Simulation summary

MACE-MPA-0 (machine-learned potential) gives Ta4FeP (space group P4/mcc) a unit-cell volume of 187.9 Å³, a number of atoms in the cell of 12 and a volume per atom of 15.66 Å³. MACE-MPA-0 (machine-learned potential) predicts that the chromium iron gallium carbide Cr$_{3}$Fe$_{3}$Ga$_{2}$C$_{2}$ (space group P-4m2) has a unit-cell volume of 112.0 Å³ and a number of formula units Z of 1. r2SCAN+rVV10 predicts that Zn$_{2}$Sn$_{2}$Sb$_{3}$P (space group C2) has a unit-cell volume of 457.9 Å³ and a number of formula units Z of 2. optB88-vdW predicts that ordered Sn$_{0.25}$Ge$_{0.75}$S$_{0.5}$Se$_{0.5}$ (space group Imm2) has a unit-cell volume of 387.1 Å³, a number of atoms in the cell of 16 and a volume per atom of 24.19 Å³.